Calculations on the tetragonal NbPd₃(112)/orthorhombic GdAlO₃(001) interface with r²SCAN+rVV10 (remark: this method failed a lab check: work of separation) yield an interface separation energy of 2.01 J/m2.

When BN (cubic, F-43m) is measured, the refractive index is 2.12. When BN (hexagonal, P63/mmc) is measured, the exciton binding energy is 130 meV, or 0.13 eV. With HSE06+BSE, we obtain for rhombohedral BN a binding energy E_b of the lowest-energy direct exciton of 0.833 eV, an excitation energy of the lowest-lying bright excitonic state of 5.175 eV and a refractive index at λ = 589 nm from the Bethe–Salpeter equation of 2.208.

Calculations on AgNb2Se4 (space group P3m1) with r²SCAN+rVV10 yield a product of resistivity and electron mean free path along the least favourable axis of 65.9 ×10⁻¹⁶ Ω m².

Calculations on C₁₃H₆F₅NO₂ (space group No. 2) with r²SCAN+rVV10 yield a n(N 2p) per atom summed over filled states of 3.7, an occupied N 2p band center relative to the valence band maximum of -6.42 eV, a n(F 2p) per atom summed over filled states of 5.2 and an occupied F 2p band center relative to the valence band maximum of -6.41 eV.

With r²SCAN+rVV10, we obtain for scandium tantalum sulfide (ScTaS₄) (space group No. 10) a m_h* along c of 0.27 m0, a hole eff. mass (b direction) of 1.3 m0 and a hole effective mass along the a axis of 1.8 m0.

With hybrid DFT (HSE06), we obtain for Ti3Zn2Ga (space group P4/mmm) (+1.5% biaxial strain in the (001) plane) a volume of 16 Å³ per atom.

With DFT (r2SCAN), we obtain for strontium zinc sulfide (Sr₂ZnS₃) (space group No. 62) an electron mass parallel to the b-axis of 0.28 m0, an electron effective mass m_e* along the a direction of 0.59 m0 and an electron effective mass along the c axis of 1.0 m0.

Calculations on intermetallic Y₆Ru₂Ag (space group No. 71) with DFT (r2SCAN) yield a Bader partial charge averaged over Y sites of 1.17 e, a Bader partial charge averaged over Ru sites of -2.46 e and a Bader partial charge averaged over Ag sites of -2.08 e.

As measured, GeS2 (phase not stated) has a band gap of 3.4 eV. With r²SCAN+rVV10, we obtain for GeS₂ (space group No. 137) a theoretical band gap of 1.5 eV.

With SG4, we obtain for barium tantalum niobium oxide (Ba₂TaNbO₇) (space group No. 8) an electron effective mass of 0.57 m0.

With HSE06+SOC, we obtain for hole transport in magnesium telluride (MgTe) (space group No. 160) a thermoelectric power at 300 K and a carrier density of 1e+18 cm⁻³ of 546 μV K⁻¹, a thermoelectric power at 300 K and a carrier density of 1e+19 cm⁻³ of 349 μV K⁻¹, a thermoelectric power at 300 K and a carrier density of 1e+20 cm⁻³ of 164 μV K⁻¹ and a thermoelectric power at 300 K and a carrier density of 1e+21 cm⁻³ of 42 μV K⁻¹.

With DFT (r2SCAN), we obtain for scandium tantalum cobalt antimonide (ScTaCo₂Sb₂) (space group No. 31) a shear elastic modulus of 88.1 GPa, a Young's modulus of 220 GPa, a Poisson ratio of 0.25, a volumetric mass density of 9.15 g/cm^3, a K of 146 GPa and an A_U of 0.09.

Calculations on chlorine on the oxygen site (Cl_{O}) in non-crystalline Hf₁₆.₆₇Si₁₆.₆₇O₆₆.₆₇ with hybrid DFT (HSE06) (remark: this method missed its lab check; a learned potential made the glass) yield a standard deviation of the vertical 0 → +1 trap level above the valence band edge, taken over sites of 0.64 eV.

With hybrid DFT (HSE06), we obtain for an oxygen–carbon defect pair (Oᵢ–C_{Si}) in 4H-CSi (remark: C_Si–O_i can rearrange into a lower defect) a magnetic moment (q = 0) of 0 Bohr magnetons.

Calculations on Ir2In5 (space group C2/c) with DFT (r2SCAN) yield an elastic modulus c44 of 53.0 GPa, an elastic modulus c55 of 57.1 GPa, an elastic modulus c66 of 29.4 GPa, an elastic modulus c15 of 3.4 GPa, an elastic modulus c25 of 4.6 GPa and an elastic modulus c35 of 36.8 GPa.

With DFT (r2SCAN), we obtain for intermetallic ScHfCo₄ (space group No. 216) a free-carrier plasma frequency of 3.67 eV, an RMS Fermi velocity of 2.65 ×10⁵ m/s, a ρλ of 11.6 ×10⁻¹⁶ Ω m² and a charge-current spin polarization P_j of 38 %.

Calculations on hexagonal La₂O₃ (space group No. 164) with G0W0 from r²SCAN yield a theoretical minimum direct gap minus fundamental gap from G0W0, excluding exciton binding of 0.15 eV.

Calculations on Cl₂HK (space group No. 166) with r²SCAN+rVV10 yield a volumetric mass density of 1.549 g/cm^3, an average nearest-neighbor distance ⟨d_NN⟩ of 1.941 Å, an a of 4.792 Å, a cell length c of 17.94 Å and a minimum pair distance r_min around K sites of 3.120 Å.

Calculations on SrV3O7 (space group Pnma) with r²SCAN+U yield a mean coefficient of linear thermal expansion at 200 K of 6.7 ppm/°C, a mean coefficient of linear thermal expansion at 300 K of 8.5 ppm/°C, a mean coefficient of linear thermal expansion at 400 K of 9.4 ppm/°C, a mean coefficient of linear thermal expansion at 500 K of 9.8 ppm/°C and a mean coefficient of linear thermal expansion at 700 K of 10.2 ppm/°C.

Calculations on lanthanum arsenide (LaAs₂) (space group No. 14) with HSE06+SOC yield an intrinsic Seebeck coefficient at 300 K with DOS scattering of -24 μV K⁻¹, an intrinsic Seebeck coefficient at 600 K with DOS scattering of -27 μV K⁻¹ and an intrinsic Seebeck coefficient at 900 K with DOS scattering of -34 μV K⁻¹.

Calculations on Fe₂O₁₂Se₃ (space group No. 148) with r²SCAN+U yield a formation enthalpy of -1.0 eV atom⁻¹.

With r²SCAN+rVV10, we obtain for lithium strontium protactinium selenide (LiSrPaSe₄) (space group No. 74) a formation enthalpy of -1.7 eV atom⁻¹.

Calculations on C14H12Co3N2O12 (space group P-1) with r²SCAN+rVV10 yield a bulk modulus of 43 GPa.

Calculations on ordered Sr₀.₅Ca₀.₅Cu (space group No. 38) with DFT (r2SCAN) yield an elastic modulus c11 of 63.8 GPa, an elastic modulus c12 of 24.5 GPa, an elastic modulus c13 of 23.5 GPa, an elastic modulus c22 of 53.0 GPa, an elastic modulus c23 of 24.9 GPa and an elastic modulus c33 of 37.1 GPa.